First-principles data

2D heterostructure PtSTe/PtSeS | r2SCAN+rVV10 with HSE06 band edges (remark: this method failed a lab check: barrier for holes) | band offset VBM(PtSeS) − VBM(PtSTe): -1.40 eV
2D heterostructure BN/PbFI | r2SCAN+rVV10 with HSE06 band edges (remark: this method failed a lab check: barrier for holes) | band offset VBM(PbFI) − VBM(BN): -0.224 eV
2D heterostructure ZrSe2/MoSeTe | r2SCAN+rVV10 with HSE06 band edges (remark: unreliable, as it has next to no gap; this method failed a lab check: barrier for holes) | band offset VBM(MoSeTe) − VBM(ZrSe2): 0.796 eV
WS2 on In2Se3-tet | r2SCAN+rVV10 with HSE06 band edges (remark: this method failed a lab check: barrier for holes) | band offset VBM(In2Se3-tet) − VBM(WS2): 0.371 eV
2D heterostructure LaOI/MoSi2N4 | r2SCAN+rVV10 with HSE06 band edges (remark: this method failed a lab check: barrier for holes) | band offset VBM(MoSi2N4) − VBM(LaOI): 1.00 eV
2D heterostructure WTe2/MoxW1−xTe2 (x = 0.25) | r2SCAN+rVV10 with HSE06 band edges (remark: this method failed a lab check: barrier for holes) | band offset VBM(Mo0.25W0.75Te2) − VBM(WTe2): -0.075 eV
2D heterostructure HfSe2/ZrS2 | r2SCAN+rVV10 with HSE06 band edges (remark: this method failed a lab check: barrier for holes) | band offset VBM(ZrS2) − VBM(HfSe2): -1.096 eV
PtSeTe on ZrNCl | r2SCAN+rVV10 with HSE06 band edges (remark: this method failed a lab check: barrier for holes) | band offset VBM(ZrNCl) − VBM(PtSeTe): -2.61 eV
2D heterostructure WS2/MgPSe3 | r2SCAN+rVV10 with HSE06 band edges (remark: this method failed a lab check: barrier for holes) | band offset VBM(MgPSe3) − VBM(WS2): -0.753 eV
2D heterostructure CdPSe3/GeSe | r2SCAN+rVV10 with HSE06 band edges (remark: this method failed a lab check: barrier for holes) | band offset VBM(GeSe) − VBM(CdPSe3): 1.219 eV
2D heterostructure ZrSeS/PdSe2 | r2SCAN+rVV10 with HSE06 band edges (remark: this method failed a lab check: barrier for holes) | band offset VBM(PdSe2) − VBM(ZrSeS): 0.204 eV
2D heterostructure PtTe2/PtSSe | r2SCAN+rVV10 with HSE06 band edges (remark: this method failed a lab check: barrier for holes) | band offset VBM(PtSSe) − VBM(PtTe2): -1.40 eV
2D heterostructure WSTe/MoxW1−xS2 (x = 0.25) | r2SCAN+rVV10 with HSE06 band edges (remark: this method failed a lab check: barrier for holes) | band offset VBM(Mo0.25W0.75S2) − VBM(WSTe): -1.30 eV
ZrSe2 on PbI2 | r2SCAN+rVV10 with HSE06 band edges (remark: this method failed a lab check: barrier for holes) | band offset VBM(PbI2) − VBM(ZrSe2): -0.809 eV
2D heterostructure HfSe2/PdSe2 | r2SCAN+rVV10 with HSE06 band edges (remark: this method failed a lab check: barrier for holes) | band offset VBM(PdSe2) − VBM(HfSe2): -0.110 eV
MgAl2Se4 on GaS | r2SCAN+rVV10 with HSE06 band edges (remark: this method failed a lab check: barrier for holes) | band offset VBM(GaS) − VBM(MgAl2Se4): -1.459 eV
WSe2 on Cu2WS4 | r2SCAN+rVV10 with HSE06 band edges (remark: this method failed a lab check: barrier for holes) | band offset VBM(Cu2WS4) − VBM(WSe2): -1.079 eV
2D heterostructure MoxW1−xSe2 (x = 0.5)/GaS | r2SCAN+rVV10 with HSE06 band edges (remark: this method failed a lab check: barrier for holes) | band offset VBM(GaS) − VBM(Mo0.5W0.5Se2): -1.375 eV
WTeS on MoSe2 | r2SCAN+rVV10 with HSE06 band edges (remark: this method failed a lab check: barrier for holes) | band offset VBM(MoSe2) − VBM(WTeS): 0.390 eV
2D heterostructure WSeTe/MoxW1−xTe2 (x = 0.75) | r2SCAN+rVV10 with HSE06 band edges (remark: this method failed a lab check: barrier for holes) | band offset VBM(Mo0.75W0.25Te2) − VBM(WSeTe): -0.298 eV
2D heterostructure WTeS/HgI2 | r2SCAN+rVV10 with HSE06 band edges (remark: this method failed a lab check: barrier for holes) | band offset VBM(HgI2) − VBM(WTeS): -0.392 eV